Computed values

monoclinic Y2O3 in C2/m
functional: r2SCAN
unit cell volume (Z = 6): 412.5 Å³

ZrTiMoN3 in Imm2
functional: r2SCAN
unit cell volume (Z = 2): 126.4 Å³

Cs2HgGeSe4 in I-42m
functional: WC
unit cell volume: 506.5 Å³
number of atoms in the cell: 16

SrHSCl in P63mc
functional: r2SCAN
unit cell volume (Z = 2): 215.2 Å³
volume per atom: 26.90 Å³

Au2P2Se3S in P1
functional: rVV10
unit cell volume: 192.8 Å³
number of formula units Z: 1

TiPd2Au4 in C2/m
functional: PET-OMAD-S (machine-learned potential)
unit cell volume: 222.2 Å³
number of formula units Z: 2

ordered Hf0.5Zr0.5Cl3 in P-31m
functional: LDA
unit cell volume: 192.8 Å³
number of atoms in the cell: 8

CoFe in C2/m
functional: EAM (force field)
unit cell volume: 90.54 Å³
number of atoms in the cell: 8
volume per atom: 11.32 Å³

InGa2Ge in P4/mmm
functional: r2SCAN
unit cell volume: 81.04 Å³
number of formula units Z: 1

PrP3O9·5H2O in P-1
functional: r2SCAN+rVV10
unit cell volume (56 atoms): 573.4 Å³

LiSn2Cl5 in P1
functional: HSE06
unit cell volume: 238.7 Å³
number of formula units Z: 1

Cs2PtF6 in Fm-3m
functional: PBE0
unit cell volume (36 atoms): 779.0 Å³
volume per atom: 21.64 Å³

L21 ZrNi2Al
functional: LAK
unit cell volume (Z = 4): 233.6 Å³

Ta2NbC3 in C2/m
functional: PBE
unit cell volume: 269.2 Å³
number of atoms in the cell: 24
volume per atom: 11.22 Å³

C17H10F4N2 in P-1
functional: r2SCAN+rVV10
unit cell volume (66 atoms): 622.4 Å³

Hf2FeGe2 in C2/m
functional: r2SCAN
unit cell volume: 333.8 Å³
number of atoms in the cell: 20